Calculated properties

DFT-r2SCAN run on Ru4Pt4Sb [Pmma] finished: energy of formation = -0.1 eV per atom
DFT-r2SCAN run on Pt5Cu4Sb [C2/m] finished: energy of formation = -0.2 eV per atom